DFT results

formula & space group & method & heat capacity at 50 K and constant volume [J/(mol K)] & heat capacity at 100 K and constant volume [J/(mol K)] & heat capacity at 200 K and constant volume [J/(mol K)] & heat capacity at 298 K and constant volume [J/(mol K)] & heat capacity at 600 K and constant volume [J/(mol K)] & heat capacity at 1000 K and constant volume [J/(mol K)] \\
\hline
Li4NCl & R-3m & r2SCAN & 13.8 & 45.6 & 92.4 & 116.4 & 139.8 & 145.8 \\